{"compound": "Ag2BiTe3", "space_group": "P21/m", "method": "r²SCAN+rVV10", "minimum Ag–Te interatomic distance [Å]": 2.80, "minimum Bi–Te interatomic distance [Å]": 3.05}
{"compound": "WRh4Pt4", "space_group": "P1", "method": "r2SCAN", "minimum W–Rh interatomic distance [Å]": 2.65, "minimum Rh–Pt interatomic distance [Å]": 2.67}
{"compound": "CaSnP", "space_group": "P4/nmm", "method": "r²SCAN+rVV10", "minimum Sn–P interatomic distance [Å]": 2.46, "minimum Ca–P interatomic distance [Å]": 2.88}
{"compound": "Ni3IrGe2", "space_group": "Pmc21", "method": "r2SCAN", "minimum Ni–Ge interatomic distance [Å]": 2.29, "minimum Ir–Ge interatomic distance [Å]": 2.48}